Calculated properties

| compound | symmetry | case | theory | result |
|---|---|---|---|---|
| Ca3SnF2 | Cmcm | - | HSE06 | calculated band gap 1.46 eV |
| L12 FePd3 | Pm-3m | - | r2SCAN + SOC | orbital moments (spins along a, Fe) 0.057 μB; orbital moments (spins along a, Pd) 0.031 μB |
| ordered LiSn0.5Ge0.5S2 | Cm | neutral native Sn interstitial (Sn(i)), 32-site supercell | r2SCAN0 | calculated widest gap near the Fermi level 2.183 eV; calculated gap between filled and empty levels 2.183 eV |
| V2CoGe | P21/m | - | r2SCAN | electrons per atom (filled shells, V 3d) 4.0; band centre from the Fermi level (filled shells, V 3d) -2.11 eV; electrons per atom (filled shells, Co 3d) 7.8; band centre from the Fermi level (filled shells, Co 3d) -2.70 eV; electrons per atom (filled shells, Ge 4s) 1.4; band centre from the Fermi level (filled shells, Ge 4s) -10.02 eV |
| Ba8O7(O2) | I4/mmm | - | r2SCAN | energy of formation -2.61 eV/atom |
| CaMnSnO4 | Imma | (110) face | r2SCAN+U | surface energy 0.97 J/m2 |
| NaNiNpS3 | Cmcm | - | r2SCAN | calculated band gap with spin-orbit coupling 0.00 eV |
| K4Ru2H7P4O18 | P21/c | - | r2SCAN | electrons per atom (filled shells, P 3p) 1.1; band centre from the valence band top (filled shells, P 3p) -7.19 eV; electrons per atom (filled shells, O 2p) 5.0; band centre from the valence band top (filled shells, O 2p) -5.08 eV |